monoclinic Ga3AlAs4 (space group Pm); PET-OMat-S (machine-learned potential); volume: 24 Å³/atom
cubic Zn8TeSe7 (space group F-43m), Te_i defect; r2SCAN with HSE06 band edges; unpaired electrons (charge +2): 0.00; unpaired electrons (charge +1): 1; unpaired electrons (charge 0): 0.00
K2OsO2Cl4 (space group I4/mmm), 189Os Mössbauer spectrum; r2SCAN meta-GGA; isomer shift against a source of ¹⁸⁹Ir (Os): -0.45 mm/s
wurtzite-derived MgGeN2; r2SCAN meta-GGA; static dielectric constant: 9
tetragonal Mo2IrZn (space group P4/mmm); SevenNet-0 (machine-learned potential); lowest optical phonon at the zone centre (negative if imaginary): 83.29 cm⁻¹
CaLa2Ta2N6 (space group I4/mmm); r2SCAN meta-GGA; mean Bader charge (Ca): 1.54 e; mean Bader charge (La): 1.90 e; mean Bader charge (Ta): 2.45 e; mean Bader charge (N): -1.70 e
SiTeO5 (space group Pna21); r2SCAN+rVV10; density: 4.28 g/cm³; energy above competing phases: 77 meV/atom; cohesive energy: 4.89 eV/atom
hexagonal HfNiP (space group P-6m2); r2SCAN meta-GGA; states at the Fermi level: 0.54 per eV per atom